Calculated properties

With HSE06 + spin-orbit coupling, we obtain for electrons in orthorhombic aluminum thiophosphate (I222, #23) a Seebeck coefficient at 300 K (doping 1e+18 per cm³) of -516 μV/K, a Seebeck coefficient at 300 K (doping 1e+19 per cm³) of -320 μV/K, a Seebeck coefficient at 300 K (doping 1e+20 per cm³) of -139 μV/K and a Seebeck coefficient at 300 K (doping 1e+21 per cm³) of -36 μV/K.
Calculations on electrons in monoclinic niobium dioxide (P21/c, #14) with HSE06 + spin-orbit coupling yield a Seebeck coefficient at 300 K (doping 1e+18 per cm³) of -675 μV/K, a Seebeck coefficient at 300 K (doping 1e+19 per cm³) of -477 μV/K, a Seebeck coefficient at 300 K (doping 1e+20 per cm³) of -278 μV/K and a Seebeck coefficient at 300 K (doping 1e+21 per cm³) of -80 μV/K.
With r2SCAN + spin-orbit coupling, we obtain for electrons in BaAgAuGeSe4 (C2) (remark: The undoped crystal's own electrons and holes change the coefficient by 10 μV/K or more up to 10¹⁸ per cm³ at 600 K and up to 10¹⁹ at 900 K, and the second set's often at heavier doping and lower temperature too. Those values hang on the gap, and on giving electrons and holes the same relaxation time. r2SCAN usually makes a gap too narrow. HSE06 gives these bands a gap of 0.81 eV) a Seebeck coefficient at 300 K (doping 1e+18 per cm³) of -419 μV/K, a Seebeck coefficient at 300 K (doping 1e+19 per cm³) of -226 μV/K, a Seebeck coefficient at 300 K (doping 1e+20 per cm³) of -75 μV/K and a Seebeck coefficient at 300 K (doping 1e+21 per cm³) of -47 μV/K.
Calculations on holes in monoclinic AlLiP2S6 (C2/c, #15) with r2SCAN + spin-orbit coupling yield a Seebeck coefficient at 300 K (doping 1e+18 per cm³) of 651 μV/K, a Seebeck coefficient at 300 K (doping 1e+19 per cm³) of 453 μV/K, a Seebeck coefficient at 300 K (doping 1e+20 per cm³) of 258 μV/K and a Seebeck coefficient at 300 K (doping 1e+21 per cm³) of 85 μV/K.
With HSE06 + spin-orbit coupling, we obtain for holes in Bi2(SeO3)2(SeO4) (C2/c) a Seebeck coefficient at 300 K (doping 1e+18 per cm³) of 661 μV/K, a Seebeck coefficient at 300 K (doping 1e+19 per cm³) of 463 μV/K, a Seebeck coefficient at 300 K (doping 1e+20 per cm³) of 270 μV/K and a Seebeck coefficient at 300 K (doping 1e+21 per cm³) of 104 μV/K.
Calculations on holes in tetragonal barium zirconate (I4/mcm, #140) with r2SCAN + spin-orbit coupling yield a Seebeck coefficient at 300 K (doping 1e+18 per cm³) of 747 μV/K, a Seebeck coefficient at 300 K (doping 1e+19 per cm³) of 549 μV/K, a Seebeck coefficient at 300 K (doping 1e+20 per cm³) of 352 μV/K and a Seebeck coefficient at 300 K (doping 1e+21 per cm³) of 164 μV/K.
With r2SCAN + spin-orbit coupling, we obtain for holes in NaHg2O2I (P6222) a Seebeck coefficient at 300 K (doping 1e+18 per cm³) of 636 μV/K, a Seebeck coefficient at 300 K (doping 1e+19 per cm³) of 438 μV/K, a Seebeck coefficient at 300 K (doping 1e+20 per cm³) of 242 μV/K and a Seebeck coefficient at 300 K (doping 1e+21 per cm³) of 61 μV/K.
With r2SCAN + spin-orbit coupling, we obtain for electrons in monoclinic As4Pd4TiZr2 (Pm, #6) (remark: The undoped crystal's own electrons and holes change the coefficient by 10 μV/K or more up to 10²¹ per cm³ at 300 K, up to 10²¹ at 600 K and up to 10²¹ at 900 K, and the second set's often at heavier doping and lower temperature too. Those values, of which some even have their sign reversed, hang on the overlap, and on giving electrons and holes the same relaxation time. r2SCAN can close a real gap. HSE06 gives these bands no gap) a Seebeck coefficient at 300 K (doping 1e+18 per cm³) of -3 μV/K, a Seebeck coefficient at 300 K (doping 1e+19 per cm³) of -3 μV/K, a Seebeck coefficient at 300 K (doping 1e+20 per cm³) of -6 μV/K and a Seebeck coefficient at 300 K (doping 1e+21 per cm³) of -18 μV/K.
Calculations on electrons in Ag2MgGeTe4 (I-42m) with HSE06 + spin-orbit coupling yield a Seebeck coefficient at 300 K (doping 1e+18 per cm³) of -248 μV/K, a Seebeck coefficient at 300 K (doping 1e+19 per cm³) of -135 μV/K, a Seebeck coefficient at 300 K (doping 1e+20 per cm³) of -78 μV/K and a Seebeck coefficient at 300 K (doping 1e+21 per cm³) of -28 μV/K.
With r2SCAN + spin-orbit coupling, we obtain for holes in trigonal AlF9Y2 (P-3m1, #164) (remark: The holes are so heavy that they may hop rather than move in bands, which the calculation assumes) a Seebeck coefficient at 300 K (doping 1e+18 per cm³) of 814 μV/K, a Seebeck coefficient at 300 K (doping 1e+19 per cm³) of 616 μV/K, a Seebeck coefficient at 300 K (doping 1e+20 per cm³) of 417 μV/K and a Seebeck coefficient at 300 K (doping 1e+21 per cm³) of 217 μV/K.
With HSE06 + spin-orbit coupling, we obtain for electrons in tetragonal CuIn3P2S2 (P-4m2, #115) a Seebeck coefficient at 300 K (doping 1e+18 per cm³) of -218 μV/K, a Seebeck coefficient at 300 K (doping 1e+19 per cm³) of -76 μV/K and a Seebeck coefficient at 300 K (doping 1e+20 per cm³) of -22 μV/K.
Calculations on holes in rhombohedral Ba3O9Sc4 (R-3m, #166) with HSE06 + spin-orbit coupling yield a Seebeck coefficient at 300 K (doping 1e+18 per cm³) of 534 μV/K, a Seebeck coefficient at 300 K (doping 1e+19 per cm³) of 337 μV/K, a Seebeck coefficient at 300 K (doping 1e+20 per cm³) of 156 μV/K and a Seebeck coefficient at 300 K (doping 1e+21 per cm³) of 79 μV/K.
Calculations on electrons in Pb2TmSbO6 (R-3) with r2SCAN + spin-orbit coupling yield a Seebeck coefficient at 300 K (doping 1e+18 per cm³) of -498 μV/K, a Seebeck coefficient at 300 K (doping 1e+19 per cm³) of -303 μV/K, a Seebeck coefficient at 300 K (doping 1e+20 per cm³) of -128 μV/K and a Seebeck coefficient at 300 K (doping 1e+21 per cm³) of -34 μV/K.